We ran DFT-r2SCAN on ordered Cs0.25Rb0.75O [C2] and found that its D_calc is 4.072 g cm⁻³, its mean NN distance is 2.168 angstrom, its a is 7.207 angstrom, its lattice parameter b is 7.415 angstrom, its cell parameter along the c axis is 6.926 angstrom and its angle β between the conventional lattice vectors a and c is 92.65 deg. As measured, La3Ni2B2N3 (I4/mmm) has a density of 6.942 g/cm³ (tetragonal, calculated from X-ray cell). When La3Ni2B2N3 [I4/mmm] is calculated with DFT-r2SCAN, the D_calc is 7.06 g cm⁻³, the formation energy with respect to competing phases is 14 meV per atom, the atomisation energy per atom is 5.93 eV/atom and the density of states at the Fermi energy is 0.35 per eV per atom. When amorphous Cu66Ni19P15 is calculated with DFT-r2SCAN (remark: a learned potential made the glass), the material density is 8.19 g cm⁻³. We ran DFT-r2SCAN on Zr2Ga [I4/mcm] and found that its D_calc is 6.86 g cm⁻³, its formation energy with respect to competing phases is -13 meV per atom, its atomisation energy per atom is 5.27 eV/atom and its density of states at the Fermi energy is 0.85 per eV per atom. When melt-quenched amorphous Pb19Te20.6O60.3 is calculated with r2SCAN+rVV10 (remark: a learned potential made the glass), the material density is 6.67 g cm⁻³. We ran r2SCAN+rVV10 on melt-quenched amorphous Zn26.3W8.1Ga6.1O59.6 (remark: a learned potential made the glass) and found that its material density is 5.81 g cm⁻³. When BaV3NS4 [Cm] is calculated with DFT-r2SCAN, the D_calc is 4.15 g cm⁻³, the formation energy with respect to competing phases is 204 meV per atom, the atomisation energy per atom is 4.98 eV/atom and the density of states at the Fermi energy is 0.13 per eV per atom. We ran DFT-r2SCAN on amorphous tungsten-aluminum-silicon (65 at.% W, 6 at.% Al and 29 at.% Si) (remark: a learned potential made the glass; some cells are partly ordered) and found that its material density is 14.1 g cm⁻³.